Computed values

- Fm-3m TiC(100) on top of Fm-3m Cu(111): r2SCAN+rVV10 work of separation (WoS) 2.46 J m⁻², d_min (film–substrate) 2.13 Å, CPD -0.339 eV